Computed values

Li2PdBr6 in P-31m was studied in r²SCAN+rVV10, where its layer electron affinity equals 5.90 eV, its layer thickness between outermost nuclei equals 2.91 Å, its layer strain when freed equals 0.2 %, its layer spacing in the crystal equals 6.25 Å and its shortest contact between layers equals 3.90 Å.